| crystal | case | functional | half the trace of the surface stress tensor (tensile positive) [N/m] |
|---|---|---|---|
| CsCl-type ScPd | (100) facet, top layer a half-occupied layer of Pd, then Sc | DFT (r2SCAN) | 0.6 |